r2SCANh gives SrPtTeO₆ (P312, no. 149) a cell volume V (Z = 1) of 127.0 Å³.
DFT-r2SCAN gives Ca(HF)(AsF₆)₂ (P2₁/c, no. 14) a cell volume V (Z = 4) of 924.1 Å³.